Simulation summary

triclinic GaSc3YN5 in P1
functional: SevenNet-l3i5 (machine-learned potential)
conventional cell volume (10 atoms): 119.8 Å³